Simulation summary

Task: estimate the r2SCAN result for Li2In2SiS6 (space group #9) (temperature: 600 K).
Answer: cubic-to-harmonic force ratio in percent at classical thermal displacements 26, % of heat-carrying phonon scattering from 4ph processes 17 and percentage contribution of tunneling to thermal conductivity 22

Task: estimate the r2SCAN+rVV10 result for La2GeI2 (space group #164) (temperature: 300 K).
Answer: cubic-to-harmonic force ratio in percent at classical thermal displacements 22, % of heat-carrying phonon scattering from 4ph processes 10 and percentage contribution of tunneling to thermal conductivity 2